Calculations on HfTiSn₂O₆ (R3m, rhombohedral) with HSE06 yield a theoretical electronic band gap of 3.14 eV.

Calculations on Cs₂KFeCl₆ (Fm3̄m, cubic) with r²SCAN+U+rVV10 yield a theoretical electronic band gap of 2.56 eV.

Calculations on MnInGaAlO₆ (Pna2₁, orthorhombic) with HSE06 yield a theoretical electronic band gap of 3.16 eV.

Calculations on Cu₂CdTiS₂Se₂ (Fmm2, orthorhombic) with PBEsol+DMFT yield a theoretical electronic band gap of 0.57 eV.

With HSE06, we obtain for HgSb₂ (P3̄m1, trigonal) a theoretical electronic band gap of 0.00 eV.

Calculations on 1T-PtS₂ with vdW-DF2 yield a theoretical electronic band gap of 0.68 eV. As measured, PtS2 (P-3m1) has a band gap of 0.95 eV.

With r²SCAN+rVV10, we obtain for TlAg2PtCl8 (P-1) a theoretical electronic band gap of 0.00 eV.

With r2SCAN, we obtain for HfNi9Sn2 (P4/mmm) a theoretical electronic band gap of 0.00 eV.

Calculations on Pb₅SnS₅Se (P3m1, trigonal) (+3.6% biaxial strain in the (0001) plane) with HSE06 yield a theoretical electronic band gap of 0.34 eV.

Calculations on Ag₂PbAuCl₈ (P2/m, monoclinic) with HSE06 yield a theoretical electronic band gap of 0.00 eV.

With GW (G0W0 from r²SCAN), we obtain for Li₃PS₄ (Pmn2₁, orthorhombic) a theoretical electronic band gap of 4.96 eV.

With r2SCAN, we obtain for NaYbAs₂O₇ (C2, monoclinic) a theoretical electronic band gap of 0.98 eV.

With r2SCAN, we obtain for Mn₄NiAl₅ (P4/mmm, tetragonal) (+1% biaxial strain in the (100) plane) a theoretical electronic band gap of 0.00 eV.

Calculations on C38H32Cl4Si2 (P-1) with HSE06 yield a theoretical electronic band gap of 4.09 eV.

Calculations on Ba₂PN₃ (Cmce, orthorhombic) with HSE06 yield a theoretical electronic band gap of 2.49 eV.

With HSE06, we obtain for SrCa₅O₆ (C2/m, monoclinic) a theoretical electronic band gap of 5.19 eV.

With r2SCAN, we obtain for CrAsSiO (Pmma) a theoretical electronic band gap of 0.00 eV.

Calculations on Li₂Mn₂N₃ (C2/m, monoclinic) with HSE06 yield a theoretical electronic band gap of 0.00 eV.

With HSE06, we obtain for orthorhombic Mn₃V₂O₈ a theoretical electronic band gap of 3.04 eV.

With HISS, we obtain for ZrVSn (P4/nmm) a theoretical electronic band gap of 0.00 eV.

Calculations on Rb₂Be₃S₄ (Ibam, orthorhombic) with HSE06 yield a theoretical electronic band gap of 4.35 eV.

Calculations on CdSn₃ (I4/mmm, tetragonal) with HSE06 yield a theoretical electronic band gap of 0.00 eV.

Calculations on Hf₄CoNi₃Si₄ (Pmm2, orthorhombic) (on the lattice of V4CoNi3Si4) with HISS yield a theoretical electronic band gap of 0.00 eV.

Calculations on mullite-type Bi₂Fe₄O₉ with HSE06 yield a theoretical electronic band gap of 3.60 eV. Experimentally, Bi2Fe4O9 (Pbam) has an optical gap of 2.13 eV (mullite-type, powder, direct transition, calcined above 873 K, diffuse reflectance).